{"compound": "ZnMg₃O₄", "space_group": "Pmmm", "system": "uniaxially strained by -2% along [010]", "method": "vdW-DF2", "calculated smallest direct gap [eV]": 3.964}
{"compound": "Rh₉Mo₂V", "space_group": "P4/mmm", "method": "r2SCAN", "wavelength (dip in reflectance) [nm]": 690, "reflectance (dip in reflectance) [%]": 69}
{"compound": "MgSn2Se4", "space_group": "C2/m", "method": "r2SCAN+rVV10", "isochoric specific heat at 298 K [J/(g K)]": 0.291}
{"compound": "Ba2CaOsO6", "space_group": "Fm-3m", "method": "r2SCAN", "reflectance (450 nm) [%]": 23, "reflectance (550 nm) [%]": 18, "reflectance (633 nm) [%]": 16, "reflectance (650 nm) [%]": 15}
{"compound": "UPd₃K₂S₆", "space_group": "Fmmm", "method": "r2SCAN shifted to the HSE06 gap", "calculated onset above band gap [eV]": 0.21, "onset of direct absorption at 10 per μm [eV]": 1.79, "direct absorption at 589 nm [per μm]": 3.5, "efficiency of an ideal solar cell 0.5 μm thick by direct absorption [%]": 21.8}
{"compound": "FeSrTlCl₅", "space_group": "C2/c", "method": "r2SCAN+U+rVV10", "mean spins with what they induce (Fe) [μB]": 4}
{"compound": "SnMg₄Se₆", "space_group": "Cc", "system": "magnesium-site promethium (Pm_{Mg}), 4a site at x = 0.13, y = 0.1, z = 0.79, growth conditions giving the lowest defect formation energy", "method": "r2SCAN+rVV10 with HSE06 band edges", "formation energy with Fermi level at valence band top (charge +1) [eV]": -0.70, "formation energy with Fermi level at valence band top (charge -1) [eV]": 3.61}
{"compound": "CaSr₈BaSi₄Se₈", "space_group": "P2₁/m", "system": "neutral selenium-site vacancy (V_{Se})", "method": "r2SCAN", "change of the net moment by a vacancy [μB]": 0.00}